Calculations on potassium astatide (KAt) [No. 216] with PBEsol yield a unit cell volume (Z = 4) of 524.4 Å³. Calculations on TiFeNiSi2 [No. 119] with PBEsol yield a volume of the unit cell of 126.4 Å³, a number of formula units Z of 2 and a volume per atom of 12.64 Å³. Calculations on AgCuB2Se4 [No. 17] with r2SCAN yield a volume of the unit cell of 289.3 Å³ and a number of formula units Z of 2. Calculations on B2 cobalt monoaluminide with PBE+D3 yield a unit-cell volume (2 atoms) of 22.40 Å³. With r²SCAN-L, we obtain for MnCo2Ge [Fm-3m] a unit cell volume (16 atoms) of 185.8 Å³. With r2SCAN, we obtain for Ag3Cu [No. 123] a volume of the conventional unit cell (4 atoms) of 63.30 Å³. Calculations on Zr3NiO [Cmcm] with r²SCAN+rVV10 yield a unit cell volume (20 atoms) of 318.1 Å³. Calculations on NaTiH4 [P-6] with r2SCAN yield a cell volume V of 146.5 Å³, a number of atoms in the cell of 18 and a volume per atom of 8.140 Å³. With MEAM (force field), we obtain for L12 FePt3 (remark: not the ground state) a unit-cell volume (Z = 1) of 56.80 Å³. With r2SCAN, we obtain for Zr4Ta2Si5 [C2/m] a unit cell volume of 435.0 Å³ and a number of atoms in the cell of 22. Calculations on BaMg2Sb2 [No. 164] with PBE yield a unit cell volume (Z = 1) of 165.3 Å³ and a volume per atom of 33.05 Å³. With r²SCAN+U, we obtain for LiV2O5 [Pmn21] a unit-cell volume (Z = 2) of 188.8 Å³.